Simulation summary

| Compound | Symmetry | Functional | Remark | Result |
|---|---|---|---|---|
| Hf3P | P42/n | r2SCAN meta-GGA | - | volume of the conventional unit cell 603.5 Å³; number of formula units Z 8; volume per atom 18.86 Å³ |
| Ca6AuAl | C2/m | DFT (PBE) | - | cell volume V (16 atoms) 536.3 Å³ |
| TaPd | P4/mmm | r2SCAN meta-GGA | - | unit-cell volume (Z = 1) 32.09 Å³ |
| galena (PbS) | Fm-3m | HSE06 hybrid DFT | - | conventional cell volume (Z = 4) 212.3 Å³; volume per atom 26.53 Å³ |
| Rb2CdP2S6 | P21/c | r2SCAN+rVV10 | - | volume of the conventional unit cell 572.4 Å³; number of atoms in the cell 22 |
| YbGa2Al2 | I4/mmm | r2SCAN+SOC | - | unit-cell volume (Z = 2) 189.2 Å³ |
| Co5Pt2PdNi2 | P4/mmm | MACE-MPA-0 (machine-learned potential) | - | unit cell volume (10 atoms) 125.9 Å³ |
| Ba3Se | R-3m | r2SCAN meta-GGA | - | unit cell volume (hexagonal axes, Z = 3) 646.8 Å³ |
| Ca2AlGe2 | P4/mbm | r2SCAN meta-GGA | - | cell volume 223.1 Å³; number of atoms in the cell 10; volume per atom 22.31 Å³ |
| coesite (SiO2) | - | DFT (PBEsol) | - | unit cell volume 562.4 Å³; number of atoms in the cell 48 |
| RbAgF4 | I4/mcm | r2SCAN meta-GGA | - | conventional cell volume (24 atoms) 438.0 Å³; volume per atom 18.25 Å³ |
| HfSiS | P4/nmm | r2SCAN meta-GGA | - | unit cell volume 99.60 Å³; number of formula units Z 2 |
| Fr2NaAcI6 | Fm-3m | r2SCAN+rVV10 | - | conventional cell volume 1973 Å³; number of formula units Z 4; volume per atom 49.32 Å³ |
| Zr2Nb2Pd | I4/mmm | DFT (PBEsol) | - | unit-cell volume 184.9 Å³; number of formula units Z 2; volume per atom 18.49 Å³ |
| Ba2Hg3Ga | Pmm2 | PET-OMat-S (machine-learned potential) | doubtful: it relaxed to a cell whose proportions differ from the given one's by over 8% | unit cell volume (Z = 1) 199.7 Å³ |
| InGa3Sb4 | R3m | DFT (PBE) | - | unit cell volume (hexagonal axes, 24 atoms) 759.9 Å³; volume per atom 31.66 Å³ |